First-principles data

[r2SCAN+rVV10] Ti3CN (P3m1) (remark: the magnetic order is undecided): magnetic moment per formula unit = 0.00 μB
[GGA-PBEsol] Eu2Pt6Si (C2/m) (remark: another spin order may be lower): total magnetic moment per formula unit = 13.20 μB
[GGA-PBEsol] Ta3Ru2 (P4/m): total spin moment = 0.00 μB per formula unit
[r2SCAN meta-GGA] Ti14Sn2O3 (C2/m): magnetic moment = 0.00 μB/formula unit
[r2SCAN meta-GGA] Ga2Ge7 (P31m): net moment m per formula unit = 0.00 μB
[r2SCAN meta-GGA] Nb3Ge5 (Immm): net moment m per formula unit = 0.00 μB
[SCAN+rVV10] SrNiMnZn (R3m) (remark: another spin order may be lower): net moment per formula unit = 4.27 μB
[r2SCAN+rVV10] CaAc2Te7 (Cmcm): magnetic moment = 0.00 μB per formula unit
[r2SCAN meta-GGA] Sc2Zr4Ru3Pd3 (P-3m1): net magnetic moment = 0.00 μB per formula unit
[r2SCAN meta-GGA] UNpSbN2 (I4mm): net magnetic moment = 0.00 μB per formula unit
[r2SCAN meta-GGA] Mn2CoPb3 (Cmmm): total spin moment per formula unit = 9.29 μB
[GGA-PBE] YNi12B6 (R-3m): total spin moment = 0.00 μB/formula unit
[PBE+U] LuGdRu2C4 (Pmma) (remark: another spin order may be lower): total magnetic moment = 7.06 μB/formula unit
[r2SCAN+D4] LaSBr (P21/c): magnetic moment per formula unit = 0.00 μB
[r2SCAN meta-GGA] La5NiGa4 (P-1): magnetic moment per formula unit = 0.6 μB
[r2SCAN meta-GGA] Ti3TaZn (C2/m): net moment per formula unit = 0.00 μB
[M06-2X] perovskite FeTiO3 (Pnma) (remark: not the ground state): net moment = 4.0 μB/formula unit
[r2SCAN+U+rVV10] ZnFeOCl3 (P21): net magnetisation = 0.00 μB per formula unit
[LAK] WCrSe6 (P4/nmm) (remark: another spin order may be lower): magnetic moment = 0.58 μB per formula unit
[r2SCAN meta-GGA] NiTi6N7 (C2/m): total spin moment per formula unit = 0.00 μB
[r2SCAN meta-GGA] RbTlWO4 (C2): magnetic moment = 0.00 μB per formula unit
[r2SCAN meta-GGA] FeCuS3 (R-3): magnetic moment = 0.00 μB/formula unit
[r2SCAN meta-GGA] Cu4V2O9 (P1): total magnetic moment = 0.00 μB per formula unit
[r2SCANh] tetragonal CsO2 (I4/mmm) (remark: in its own antiferromagnetic order): net magnetic moment = 0.00 μB/formula unit
[r2SCAN meta-GGA] Na4Li3Ag2Mg3Te8 (P1): total spin moment = 0.00 μB per formula unit
[HSE12s] MgMnIn4Se8 (R3m) (remark: not the ground state): total spin moment = 5.00 μB per formula unit
[BEEF-vdW] Mn2OSe (I-42d): magnetic moment = 0.00 μB per formula unit
[r2SCAN+rVV10] KGaGe (P63/mmc): magnetic moment = 0.00 μB per formula unit
[r2SCAN+rVV10] BiInS3 (Pnma): total spin moment per formula unit = 0.00 μB
[DFT-LDA] CuGa2PS6 (Cc): net moment = 0.00 μB/formula unit
[r2SCAN+rVV10] LiGaS2 (I-42d): total spin moment per formula unit = 0.00 μB
[DFT-LDA] Mn2CrTe6 (C2/m) (remark: another spin order may be lower): total spin moment per formula unit = 8.42 μB